Computed values

compound & system & functional & remark & result \\
\hline
arsenic replacing silicon at the interface between TiN(001) and Si(001) & 1.35×10¹⁴ cm⁻² & r2SCAN & an idealized interface; this method failed its lab check & shift of the electron barrier (doped less clean) -0.24 eV \\
glassy germanium-antimony-tellurium (13 at.% Ge, 54 at.% Sb and 33 at.% Te) & - & r2SCAN+rVV10 & a learned potential made the glass; this method failed its lab check; its conductivities tend to be low & Allen-Feldman thermal conductivity (100 K) 0.152 W/(m K); Allen-Feldman thermal conductivity (150 K) 0.158 W/(m K); Allen-Feldman thermal conductivity (200 K) 0.160 W/(m K); Allen-Feldman thermal conductivity (250 K) 0.161 W/(m K); Allen-Feldman thermal conductivity (400 K) 0.162 W/(m K); Allen-Feldman thermal conductivity (500 K) 0.162 W/(m K) \\